DFT results

When Cs$_{2}$OsO$_{5}$ (P6$_{3}$/mmc, #194) (NM calculation) is calculated with PBE, the density is 4.75 g/cm³ and the cohesive energy is 4.59 eV/atom.

We ran r²SCAN+rVV10 on Cs$_{2}$RbIrCl$_{6}$ (Fm-3m, #225) and found that its density is 4.07 g/cm³ and its cohesive energy is 3.53 eV/atom.

We ran PBEsol on LiNiN (P-6m2, #187) and found that its density is 3.56 g/cm³ and its states at Fermi level is 0.54 per eV per atom.

We ran r²SCAN+U+rVV10 on TiCl$_{2}$F (P4$_{2}$/mmc, #131) and found that its density is 2.80 g/cm³ and its energy above competing phases is 31 meV/atom.

When KTlCr$_{2}$F$_{6}$ (I422, #97) is calculated with r²SCAN+U, the density is 5.10 g/cm³ and the energy above competing phases is 38 meV/atom.

We ran r2SCAN on TlSrI3 (Cmcm) and found that its density is 5.101 g/cm³, its mean distance to the nearest neighbour is 3.318 Å, its lattice constant a is 4.745 Å, its lattice constant b is 15.39 Å, its lattice constant c is 11.99 Å and its mean distance from Sr to its 6 nearest neighbours is 3.286 Å.

We ran r2SCAN on SrPt$_{2}$Ge$_{2}$ (I4/mmm, #139) and found that its density is 10.30 g/cm³, its cohesive energy is 4.97 eV/atom and its states at Fermi level is 0.49 per eV per atom.

We ran r²SCAN+rVV10 on KTl$_{2}$PdCl$_{5}$ (P4/mmm, #123) (NM calculation) and found that its density is 4.74 g/cm³, its cohesive energy is 3.11 eV/atom and its states at Fermi level is 0.137 per eV per atom.

When NpRh$_{2}$Sn (Fm-3m, #225) is calculated with r2SCAN, the density is 12.45 g/cm³, the energy above competing phases is 49 meV/atom, the cohesive energy is 5.26 eV/atom and the states at Fermi level is 1.00 per eV per atom.

When TlSbO3 (P-31c) is calculated with r2SCAN, the density is 6.79 g/cm³, the energy above competing phases is -101 meV/atom and the cohesive energy is 4.03 eV/atom.

We ran r²SCAN+rVV10 on SnS$_{2}$ (P-31c, #163) and found that its density is 4.15 g/cm³, its energy above competing phases is 14 meV/atom and its cohesive energy is 3.71 eV/atom. Experimentally, SnS2 (P-3m1) has a cohesive energy of 3.49 eV per atom (heats of formation). Experimentally, SnS2 (berndtite, P-3m1) has a density of 4.5 g/cm³ (synthetic).

When NaBa$_{4}$Bi$_{3}$O$_{12}$ (Im-3m, #229) is calculated with r2SCAN, the density is 7.36 g/cm³, the energy above competing phases is -42 meV/atom and the cohesive energy is 4.50 eV/atom.

We ran r2SCAN on LiMg$_{4}$AlP$_{4}$ (P3m1, #156) and found that its density is 2.29 g/cm³ and its cohesive energy is 3.30 eV/atom.

When HgCdPCl (C2/m) is calculated with r²SCAN+rVV10, the density is 6.54 g/cm³, the energy above competing phases is 93 meV/atom and the cohesive energy is 2.25 eV/atom.

When NbMnH (P4/nmm, #129) is calculated with r2SCAN, the density is 6.83 g/cm³, the energy above competing phases is 97 meV/atom, the cohesive energy is 4.09 eV/atom and the states at Fermi level is 0.36 per eV per atom.

We ran r2SCAN on Sn(TeO3)2 (Pc) and found that its density is 5.43 g/cm³ and its cohesive energy is 4.06 eV/atom.